First-principles data

Compound; Symmetry; Case; Functional; Result
NbF5; C2/c; -; r2SCAN+rVV10, harmonic; "lowest Γ-point optical phonon frequency (r2SCAN, negative if imaginary) 60 cm-1; largest vibrational wavenumber at the Brillouin-zone centre (r2SCAN, LO shift omitted) 763 cm-1; min. cell-doubling phonon freq. (r2SCAN, imaginary as negative) 24 cm-1; most negative vibrational frequency with the r2SCAN meta-GGA (0 if all frequencies are real) 0 cm-1; ω_max (r2SCAN) 770 cm-1; average phonon frequency ⟨ω⟩ calculated with r2SCAN 306 cm-1"
SrMg2Bi2; P-3m1; -; r2SCAN+rVV10, harmonic; "lowest Γ-point optical phonon frequency (r2SCAN, negative if imaginary) 57 cm-1; largest vibrational wavenumber at the Brillouin-zone centre (r2SCAN, LO shift omitted) 235 cm-1; min. cell-doubling phonon freq. (r2SCAN, imaginary as negative) 38 cm-1; most negative vibrational frequency with the r2SCAN meta-GGA (0 if all frequencies are real) 0 cm-1; ω_max (r2SCAN) 266 cm-1; average phonon frequency ⟨ω⟩ calculated with r2SCAN 131 cm-1"
RuRhSb₂; P2₁/m; element: Sb; r2SCAN+rVV10, harmonic; "lowest Γ-point optical phonon frequency (r2SCAN, negative if imaginary) 85 cm-1; largest vibrational wavenumber at the Brillouin-zone centre (r2SCAN, LO shift omitted) 247 cm-1; min. cell-doubling phonon freq. (r2SCAN, imaginary as negative) 61 cm-1; most negative vibrational frequency with the r2SCAN meta-GGA (0 if all frequencies are real) 0 cm-1; ω_max (r2SCAN) 256 cm-1; average phonon frequency ⟨ω⟩ calculated with r2SCAN 159 cm-1"
GeBr₂; P-3m1; -; r2SCAN+rVV10, harmonic; "lowest Γ-point optical phonon frequency (r2SCAN, negative if imaginary) 37 cm-1; largest vibrational wavenumber at the Brillouin-zone centre (r2SCAN, LO shift omitted) 197 cm-1; min. cell-doubling phonon freq. (r2SCAN, imaginary as negative) -35 cm-1; most negative vibrational frequency with the r2SCAN meta-GGA (0 if all frequencies are real) -47 cm-1; ω_max (r2SCAN) 217 cm-1"
Ca₂Cd₂N; P-3m1; -; r2SCAN, harmonic; "lowest Γ-point optical phonon frequency (r2SCAN, negative if imaginary) 43 cm-1; largest vibrational wavenumber at the Brillouin-zone centre (r2SCAN, LO shift omitted) 445 cm-1; min. cell-doubling phonon freq. (r2SCAN, imaginary as negative) -10 cm-1; most negative vibrational frequency with the r2SCAN meta-GGA (0 if all frequencies are real) -10 cm-1; ω_max (r2SCAN) 499 cm-1"